TiO2 (112) [I4_1/amd] grown on BiOCl (001) was studied in r2SCAN+rVV10, where its work of separation equals 0.526 J/m², its shortest distance across equals 2.71 Å and its interface dipole equals 0.203 eV.

MgGeP2 (110) grown on SnTe (110) was studied in r2SCAN+rVV10, where its work of separation equals 0.623 J/m², its shortest distance across equals 2.54 Å and its interface dipole equals 0.341 eV.

Within r2SCAN+rVV10, Cc Cu2SiS3(010) on F-43m ErNiSb(110) is found to have a work of separation of 1.23 J/m², a shortest distance across of 2.17 Å and an interface dipole of 1.33 eV.

ThTe (100) grown on TiO2 (112) [I4_1/amd] was studied in r2SCAN+rVV10 (remark: this method failed a lab check: work of separation), where its work of separation equals 3.25 J/m².

Within r2SCAN+rVV10, Pd13Te3 (100) grown on VP (10-10) is found to have a work of separation of 3.03 J/m², a shortest distance across of 2.31 Å and a contact potential of -0.14 eV.

NaCl (110) grown on Ga2Se3 (010) was studied in r2SCAN+rVV10, where its work of separation equals 0.653 J/m², its shortest distance across equals 2.36 Å and its interface dipole equals -0.745 eV.

Within r2SCAN+rVV10, CdO (100) grown on Zn3Mo2O9 (001) is found to have a work of separation of 1.09 J/m², a shortest distance across of 1.99 Å and an interface dipole of -1.22 eV.

Ga (111) grown on rhombohedral InSe (0001) was studied in r2SCAN+rVV10 (remark: this method failed a lab check: work of separation), where its work of separation equals 0.34 J/m².

Within r2SCAN+rVV10, ZrSiSe (001) grown on CdSnAs2 (110) (remark: this method failed a lab check: work of separation) is found to have a work of separation of 0.27 J/m².

Pt2Si (112) grown on Nb5Se4 (100) was studied in r2SCAN+rVV10, where its work of separation equals 0.85 J/m², its shortest distance across equals 2.39 Å and its contact potential equals 1.29 eV.

monoclinic MoO2 (10-1) grown on hexagonal Si3N4 (10-10) was studied in r2SCAN+rVV10 (remark: this method failed a lab check: work of separation), where its work of separation equals 1.81 J/m².

PrCuS2 (001) grown on BAs (110) was studied in r2SCAN+rVV10, where its work of separation equals 0.96 J/m², its shortest distance across equals 1.90 Å and its interface dipole equals -0.15 eV.

Within r2SCAN+rVV10, Fm-3m Cu(111) on P21/m PbTi3O7(001) (remark: this method failed a lab check: work of separation) is found to have a work of separation of 1.01 J/m².

Within r2SCAN+rVV10, Pd7Se4 (010) grown on Cu (111), lattice match 2 is found to have a work of separation of 2.25 J/m², a shortest distance across of 2.36 Å and a contact potential of 0.209 eV.

Pnnm FeSe2(010) on P63/mmc MoTe2(0001) was studied in r2SCAN+rVV10, where its work of separation equals 0.312 J/m², its shortest distance across equals 3.48 Å and its interface dipole equals 0.230 eV.

Within r2SCAN+rVV10, HfB12 (110) grown on AlInAs2 (100) [zincblende (110)] (remark: this method failed a lab check: work of separation) is found to have a work of separation of 2.10 J/m².

ThN (111) grown on LaP (100) was studied in r2SCAN+rVV10 (remark: this method failed a lab check: work of separation), where its work of separation equals 1.86 J/m².

tetragonal YSi2 (001) grown on Zn2SnO4 (001) [spinel (100)] was studied in r2SCAN+rVV10 (remark: this method failed a lab check: work of separation), where its work of separation equals 1.77 J/m².

Within r2SCAN+rVV10, BaS3 (100) grown on RuGa2 (001) is found to have a work of separation of 1.57 J/m², a shortest distance across of 2.34 Å and an interface dipole of 0.738 eV.

Within r2SCAN+rVV10, MgF2 (100) grown on TiS2 (0001) is found to have a work of separation of 0.213 J/m², a shortest distance across of 3.02 Å and an interface dipole of 0.234 eV.

Within r2SCAN+rVV10, I4/mmm Sr4P2O(110) on P63mc CdS(10-10) is found to have a work of separation of 0.82 J/m², a shortest distance across of 2.55 Å and an interface dipole of -2.22 eV.

Pm-3m KMgF3(100) on I4/mmm Ba2SnO4(001) was studied in r2SCAN+rVV10, where its work of separation equals 2.06 J/m², its shortest distance across equals 1.96 Å and its interface dipole equals 0.782 eV.

Within r2SCAN+rVV10, 6H SiC (0001)B grown on rhombohedral MoS2 (0001) is found to have a work of separation of 0.67 J/m², a shortest distance across of 2.28 Å and an interface dipole of 0.26 eV.

TiN (001) in contact with diamond-type C (001) was studied in r2SCAN+rVV10 (remark: this method failed its lab check), where its work of separation equals 2.30 J/m², its work of adhesion (at most twice the metal's surface energy) equals 2.30 J/m² and its contact angle equals 73 degrees.

WSi2 (101) grown on InAs (110) was studied in r2SCAN+rVV10 (remark: this method failed a lab check: work of separation), where its work of separation equals 1.28 J/m².

Within r2SCAN+rVV10, CoGa (110) grown on MgF2 (110) (remark: this method failed a lab check: work of separation) is found to have a work of separation of 0.44 J/m².

Within r2SCAN+rVV10, hexagonal GaN (11-20) grown on MgTiO3 (01-12) is found to have a work of separation of 2.61 J/m², a shortest distance across of 1.89 Å and an interface dipole of 0.701 eV.

Within r2SCAN+rVV10, trigonal La2O3 (0001) grown on cubic HfO2 (111) is found to have a work of separation of 1.41 J/m², a shortest distance across of 1.95 Å and an interface dipole of -1.11 eV.

Within r2SCAN+rVV10, Au2O3 (010) grown on As2Te3 (100) is found to have a work of separation of 1.40 J/m², a shortest distance across of 1.88 Å and an interface dipole of 1.31 eV.

Within r2SCAN+rVV10, Ca2Sn (100) grown on Si2N2O (110) is found to have a work of separation of 2.32 J/m², a shortest distance across of 2.42 Å and an interface dipole of -1.08 eV.

Within r2SCAN+rVV10, P63/mmc Ti(0001) on P-3m1 La2O3(0001) (remark: this method failed a lab check: work of separation) is found to have a work of separation of 2.12 J/m².

NbIr3 (100) grown on tetragonal ZrO2 (001) was studied in r2SCAN+rVV10 (remark: this method failed a lab check: work of separation), where its work of separation equals 2.71 J/m².